Computed values

At the HSE06 level, Hf3Sn (Cmcm) shows a calculated electronic band gap of 0.00 eV.